{"formula": "ScGe2NbO6", "sg": "#38", "xc": "r²SCAN", "minimum optical phonon frequency ω_min at the Γ point (imaginary modes negative) [cm^-1]": 99.77, "mean linear thermal expansivity at room temperature [10⁻⁶/K]": 4.766, "average Grüneisen parameter at room temperature": 0.533, "constant-pressure heat capacity (Cp) at room temperature [J/(mol K)]": 196.5, "third-law entropy at 298.15 K [J/(mol K)]": 212.6}
{"formula": "VB3", "sg": "R-3m", "xc": "GGA-PBEsol", "minimum optical phonon frequency ω_min at the Γ point (imaginary modes negative) [cm^-1]": 309.1, "mean linear thermal expansivity at room temperature [10⁻⁶/K]": 4.642, "average Grüneisen parameter at room temperature": 1.061, "constant-pressure heat capacity (Cp) at room temperature [J/(mol K)]": 60.88, "third-law entropy at 298.15 K [J/(mol K)]": 41.00}
{"formula": "Ta2Sn", "sg": "I4/mmm", "xc": "r²SCAN", "minimum optical phonon frequency ω_min at the Γ point (imaginary modes negative) [cm^-1]": 153.6, "mean linear thermal expansivity at room temperature [10⁻⁶/K]": 6.958, "CTE perpendicular to c at room temperature [10⁻⁶/K]": 5.349, "linear thermal expansion coefficient parallel to the c axis at room temperature [10⁻⁶/K]": 10.18, "average Grüneisen parameter at room temperature": 1.742, "constant-pressure heat capacity (Cp) at room temperature [J/(mol K)]": 73.65}
{"formula": "Ca5SSe4", "sg": "#71", "xc": "PET-OMAD-S (machine-learned potential)", "minimum optical phonon frequency ω_min at the Γ point (imaginary modes negative) [cm^-1]": 76.18, "mean linear thermal expansivity at room temperature [10⁻⁶/K]": 15.52, "average Grüneisen parameter at room temperature": 1.491, "constant-pressure heat capacity (Cp) at room temperature [J/(mol K)]": 241.8, "third-law entropy at 298.15 K [J/(mol K)]": 342.4}